Calculated properties

Q: What does r2SCAN give for MnCoP2 (P2_1/m, no. 11)?
A: The g(E_F) is 0.44 per eV per atom.

Task: estimate the r2SCAN result for SrPd4Ga8 (I4/mmm).
Answer: g(E_F) 0.32 per eV per atom

Task: estimate the r2SCAN result for Sc4SnSiC2 (P-6m2, no. 187).
Answer: g(E_F) 0.20 per eV per atom

Q: What does r2SCAN give for Gd2TcGa6 (Fm-3m, no. 225)?
A: The g(E_F) is 0.35 per eV per atom.

Q: What does r2SCAN give for MgNiBN (P4/nmm, no. 129)?
A: The g(E_F) is 0.12 per eV per atom.

Task: estimate the r2SCAN result for TaMnCoRu (F-43m, no. 216).
Answer: g(E_F) 0.25 per eV per atom

Task: estimate the r2SCAN result for SrAg2Al5 (Immm).
Answer: g(E_F) 0.26 per eV per atom

Q: What does r2SCAN give for MgZrIr2 (P4/mmm, no. 123)?
A: The g(E_F) is 0.29 per eV per atom.